Computed values

CoNiFeCu (Pmm2, #25) by PBEsol -> unit cell volume 86.35 Å³, number of formula units Z 2
AuAlSiSe4 (I-4, #82) by LDA -> cell volume V 318.5 Å³, number of formula units Z 2
HgCdIn2I4 (C2/m, #12) by r²SCAN+rVV10 -> unit cell volume 553.8 Å³, number of atoms in the cell 16
Sn4S3Se3Te2 (Pm, #6) by rev-vdW-DF2 -> cell volume 317.0 Å³, number of formula units Z 1, volume per atom 26.41 Å³
LiSbF6 (R-3, #148) by PET-OMat-S (machine-learned potential) -> unit cell volume (hexagonal axes) 342.2 Å³, number of atoms in the cell 24
Ba4Cr3O10 (I4/mmm) by r²SCAN -> unit cell volume 447.8 Å³, number of formula units Z 2
SrCaCo4As4 (I422, #97) by r²SCAN -> unit cell volume 329.6 Å³, number of formula units Z 2
Li2TlAlS4 (I-42m, #121) by r²SCAN+rVV10 -> conventional cell volume (Z = 2) 339.0 Å³, volume per atom 21.19 Å³